* As4CoRh3S4 (R3): PBEsol+DMFT maximum PM-phase persistent d-shell moment 0.030 μB, largest instantaneous d-shell moment m_inst 1.322 μB
* Mg3TiZr2 (P4/mmm): PBEsol+DMFT maximum PM-phase persistent d-shell moment 0.421 μB, largest instantaneous d-shell moment m_inst 1.849 μB, mass enhancement factor 1.152
* MoCo3Si5 (P3m1): PBEsol+DMFT maximum PM-phase persistent d-shell moment 0.019 μB, largest instantaneous d-shell moment m_inst 1.746 μB, mass enhancement factor 1.122
* Pb2FeNbO6 (Fm-3m), +2.4% uniaxial strain along [110]: PBEsol+DMFT (remark: not the ground state) maximum PM-phase persistent d-shell moment 4.684 μB, largest instantaneous d-shell moment m_inst 4.714 μB
* Ta3MoSi2C2 (P3m1): PBEsol+DMFT maximum PM-phase persistent d-shell moment 0.099 μB, largest instantaneous d-shell moment m_inst 1.728 μB, mass enhancement factor 1.029
* Co3Ga2Ni3 (Pmmm), +3.6% (001) biaxial strain: PBEsol+DMFT maximum PM-phase persistent d-shell moment 1.176 μB, largest instantaneous d-shell moment m_inst 1.685 μB, mass enhancement factor 2.870
* CoMn (P3m1), -2.4% biaxial strain in the (10-10) plane: PBEsol+DMFT maximum PM-phase persistent d-shell moment 0.521 μB, largest instantaneous d-shell moment m_inst 2.072 μB, mass enhancement factor 1.627
* Al3Co4Si (Im-3m): PBEsol+DMFT maximum PM-phase persistent d-shell moment 0.257 μB, largest instantaneous d-shell moment m_inst 1.319 μB, mass enhancement factor 1.523
* Co2SnSi2 (P-3m1): PBEsol+DMFT maximum PM-phase persistent d-shell moment 0.077 μB, largest instantaneous d-shell moment m_inst 1.306 μB, mass enhancement factor 1.230
* Mn2MoS4Se2 (P3m1): PBEsol+DMFT maximum PM-phase persistent d-shell moment 1.754 μB, largest instantaneous d-shell moment m_inst 2.487 μB
* Fe2SiZn (P4/mmm): PBEsol+DMFT maximum PM-phase persistent d-shell moment 0.519 μB, largest instantaneous d-shell moment m_inst 1.705 μB, mass enhancement factor 1.659
* AuNiRuV (Pmmm): PBEsol+DMFT maximum PM-phase persistent d-shell moment 0.451 μB, largest instantaneous d-shell moment m_inst 1.932 μB, mass enhancement factor 1.506
* Mg2PbMnO6 (R3): PBEsol+DMFT maximum PM-phase persistent d-shell moment 2.974 μB, largest instantaneous d-shell moment m_inst 3.181 μB
* Z phase (CrNNb), +1.6% (100) biaxial strain: PBEsol+DMFT maximum PM-phase persistent d-shell moment 0.105 μB, largest instantaneous d-shell moment m_inst 1.926 μB, mass enhancement factor 1.232
* CaO4Ru (I41/amd), iridium dopant on a ruthenium site (Ir_Ru), 1 out of 8: PBEsol+DMFT maximum PM-phase persistent d-shell moment 1.211 μB, largest instantaneous d-shell moment m_inst 1.913 μB
* Br6CsRuTl (P42/mmc): PBEsol+DMFT maximum PM-phase persistent d-shell moment 1.747 μB, largest instantaneous d-shell moment m_inst 2.142 μB
* CoInPtSc (F-43m): PBEsol+DMFT maximum PM-phase persistent d-shell moment 1.038 μB, largest instantaneous d-shell moment m_inst 1.624 μB, mass enhancement factor 3.613
* Ge2HfO8Ti (I-4): PBEsol+DMFT maximum PM-phase persistent d-shell moment 0.000 μB, largest instantaneous d-shell moment m_inst 1.149 μB
* Pd4Co3CuO8 (R-3m): PBEsol+DMFT maximum PM-phase persistent d-shell moment 1.756 μB, largest instantaneous d-shell moment m_inst 1.824 μB
* GaO3Ti (R3c): PBEsol+DMFT maximum PM-phase persistent d-shell moment 0.958 μB, largest instantaneous d-shell moment m_inst 1.313 μB
* AlFeH6 (R-3): PBEsol+DMFT maximum PM-phase persistent d-shell moment 1.157 μB, largest instantaneous d-shell moment m_inst 1.689 μB
* Co3NiPdPt (R3m): PBEsol+DMFT maximum PM-phase persistent d-shell moment 1.307 μB, largest instantaneous d-shell moment m_inst 1.768 μB, mass enhancement factor 3.093
* Bi2F2OSr2Ti2 (Fmmm): PBEsol+DMFT maximum PM-phase persistent d-shell moment 0.312 μB, largest instantaneous d-shell moment m_inst 1.520 μB
* GaMn2W (Fm-3m): PBEsol+DMFT maximum PM-phase persistent d-shell moment 0.528 μB, largest instantaneous d-shell moment m_inst 1.968 μB